| Compound | Symmetry | System | Functional | Remark | Result |
|---|---|---|---|---|---|
| In4Ga2P3As3 | Pm, No. 6 | magnesium-on-gallium substitution (next to 1 As and 3 P), 1 out of 4 | DFT (PBEsol) | - | energy of substitution 0.07 eV |
| Sn3HfO8 | C222, No. 21 | - | DFT (PBEsol) | - | calculated direct gap Eg,dir 2.487 eV |
| Ca2BN2Cl | Pnma, No. 62 | holes | r²SCAN+SOC | - | peak τ-scaled power factor σS²/τ at 300 K 15 ×10¹⁰ W/(m K² s) |
| rhombohedral CuAlO2(01-12)/LaYO3(100) | - | - | r²SCAN+rVV10 | - | work of separation per unit area 1.65 J/m²; minimum atom–atom distance between film and substrate 1.83 Å; interface dipole (ID) 0.927 eV |
| Zr2Pt2Zn15 | R-3m | - | DFT (r2SCAN) | - | bare Drude plasma energy 3.41 eV; lowest of the three principal unscreened plasma energies 3.29 eV; lowest plasmon energy ħω_pl 13.86 eV; LSPR quality factor −ε′/ε″ (λ = 633 nm) 0.21; solar energy absorption of an opaque layer 39 %; daylight transmittance of a 10 nm film 28 % |
| CCl3F | Pbca, No. 61 | - | r²SCAN+rVV10 shifted to the HSE06 gap | - | RI at 589 nm (along a) 1.70; refractive index for 589 nm light polarised parallel to the b-axis 1.66; refractive index at 589 nm for light polarized along c 1.61 |
| Y2ZnS4 | Pnma | Al on Zn's site | r²SCAN with HSE06 band edges | - | (+1/0) level relative to the valence band maximum 3.22 eV; (+1/0) level's depth below the conduction band minimum 0.16 eV |
| Hf4InAlC2 | P-6m2, No. 187 | - | DFT (r2SCAN) | - | real part of the dielectric constant at a wavelength of 633 nm 5.0; imaginary part of the dielectric function at 633 nm 18 |
| Y2CoRu3 | R-3m, No. 166 | - | DFT (r2SCAN) | - | bulk modulus B0 155 GPa |
| RbGeP | Cm, No. 8 | - | r²SCAN+SOC | - | VB spin splitting 3 meV; conduction-band spin splitting Δc 0.00 meV |
| Y2HfO5 | Cmcm | - | DFT (r2SCAN) | - | mean on-site interatomic force constant (IFC) for Y 275 N/m; mean on-site interatomic force constant (IFC) for Hf 370 N/m; mean on-site interatomic force constant (IFC) for O 192 N/m |
| chalcopyrite zinc tin arsenide | - | - | the study of doping limits (r²SCAN+rVV10, against HSE06's band edges) | - | p-type doping limit above the VBM -0.28 eV; CBM energy minus n-type Fermi-level pinning energy -0.28 eV |
| NiAu2Cu5 | Pmmm, No. 47 | - | DFT (r2SCAN) | - | mass density 12.26 g/cm³; average nearest-neighbor distance 2.600 Å; lattice constant a 2.740 Å; cell length b 5.315 Å; length of lattice vector c 7.163 Å; average Au-site bond length (12 nearest neighbors) 2.644 Å |
| AlSiAsS | P3m1, No. 156 | - | r²SCAN and r²SCAN+rVV10 | signs depend on the cell's orientation | lattice-mediated part of the Pockels coefficient r33 -0.40 pm/V; lattice-mediated part of the Pockels coefficient r51 -0.15 pm/V; lattice-mediated part of the Pockels coefficient r22 0.00 pm/V; lattice-mediated part of the Pockels coefficient r13 -0.11 pm/V |
| La4BiAsTe2 | P2/m, No. 10 | - | r²SCAN+rVV10 | metallic, and in good metals electrons carry most of the heat | ratio of bulk modulus to shear modulus 1.84; longitudinal wave speed cL 3.91 km s⁻¹; transverse acoustic velocity 2.19 km s⁻¹; mean acoustic wave velocity 2.44 km s⁻¹; TD 226 K; lower limit of lattice thermal conductivity 0.45 W/mK |
| FrLuMnSe3 | Cmcm | - | r²SCAN+rVV10 | - | maximum spin moment within an atomic sphere 4.12 μB |
| pentasodium aluminate | Pmmn, No. 59 | - | DFT (r2SCAN) | - | calculated Eg (direct) 3.06 eV |
| C14H8Mn2N2O10 | P21/c, No. 14 | - | r²SCAN+rVV10 | - | band gap pressure coefficient -148 meV/GPa; calculated band gap volume deformation potential 2.70 eV; calculated direct-gap volume deformation potential aV 2.72 eV; slope of ln(magnetic moment) vs. ln(volume) -0.01; bulk modulus 18.2 GPa |
| CaTl2I4 | C2/m, No. 12 | - | DFT (PBEsol) | doubtful: the cell's symmetry or starting geometry may have kept it from a lower structure | low-frequency dielectric constant 12.0 |
| Pd2Pt7GaSb2 | Cmmm | - | DFT (r2SCAN) | - | density of states at the Fermi level 0.71 per eV per atom |
| vanadyl molybdate | P1, No. 1 | - | r²SCAN+U+rVV10 | - | effective density of states at the valence band edge at 300 K 7.2e+20 cm^-3; valence-band separation Ev1 − Ev2 within the VBM spin channel 0.08 eV; energy distance to the opposite-spin VBM 1.58 eV |
| SrB2S4 | P21/c, No. 14 | - | DFT (r2SCAN) | - | 2p orbital population per B atom (occupied states) 2.3; 3p orbital population per S atom (occupied states) 4.6; occupied S 3p band center relative to the valence band maximum -2.79 eV |
| Y5Ti3N8 | R-3m | -1.6% uniaxial strain along [1-100] | DFT (r2SCAN) | - | lattice constant a 6.468 Å; length of lattice vector c 16.18 Å; mass density 5.892 g/cm³; average nearest-neighbor distance 2.248 Å; minimum first-shell distance around Y 2.296 Å; longest Y bond length in the first coordination shell 2.427 Å |
| MgCd2Se3 | Imm2, No. 44 | - | r²SCAN+SOC | - | intrinsic Seebeck coefficient along the a axis at 900 K -612 μV K⁻¹; Seebeck coefficient Sb of the undoped material at 900 K -732 μV K⁻¹; thermopower S (undoped, c direction, 900 K) -690 μV K⁻¹ |
| Zn4P6ON12 | I-43m, No. 217 | zinc antisite on the nitrogen site | hybrid DFT (HSE06) | further charges may be stable | (+3/+1) level relative to the valence band maximum 2.28 eV; (+3/+1) level's depth below the conduction band minimum 2.36 eV; (+1/-1) level relative to the valence band maximum 2.97 eV; (+1/-1) level's depth below the conduction band minimum 1.67 eV; (-1/-3) level relative to the valence band maximum 4.55 eV; (-1/-3) level's depth below the conduction band minimum 0.08 eV |
| Sr5O2(AsO3)(AsO4) | P21 | ion: Mn2+ | r²SCAN+U, scaled to measurement | - | Mn²⁺ emission energy (r2SCAN+U) 1.93 eV |
| C26H24N2O10S2Zn | P-1 | - | r²SCAN+rVV10 | - | average atomic basin volume of nitrogen from Bader analysis 12.6 Å³; average atomic basin volume of hydrogen from Bader analysis 5.7 Å³; average atomic basin volume of zinc from Bader analysis 9.0 Å³; average atomic basin volume of carbon from Bader analysis 9.4 Å³; average atomic basin volume of oxygen from Bader analysis 16.4 Å³; average atomic basin volume of sulfur from Bader analysis 17.1 Å³ |
| TlMoO2(PO4) | Fddd | (010) surface, ending in 2 O over 4 O, from the bulk band edges | DFT (r2SCAN) | - | CBM depth below vacuum 3.92 eV |
| Mg3CdO4 | Pmn21 | (110) surface, ending in CdO over MgO, from the bulk band edges | hybrid DFT (HSE06) | - | CBM depth below vacuum 2.92 eV |
| Ni2Si(101)/BaI2(001) | - | - | r²SCAN+rVV10 | - | minimum atom–atom distance between film and substrate 2.47 Å; interface dipole (ID) 1.37 eV |
| TaWSe3Te | P3m1, No. 156 | +4.5% [0001]/[1-100] shear strain | rMS-RPBEl | - | D(E) averaged from about 0.2 eV below to about 0.2 eV above EF 0.547 states/eV per atom |
| K11LiMn4O16 | I-42m, No. 121 | - | r²SCAN+U | - | me*[001] 23 m₀ |